First-principles data

DFT-r2SCAN run on Pd8Si2Te (space group C2/m, #12) finished: spectral width of the indefinite-permittivity range = 0.00 eV, ⟨ε_2^inter⟩ (800–2500 nm) = 37
DFT-r2SCAN run on CaPdAl3 (space group P2_1/m, #11) finished: spectral width of the indefinite-permittivity range = 0.00 eV, ⟨ε_2^inter⟩ (800–2500 nm) = 37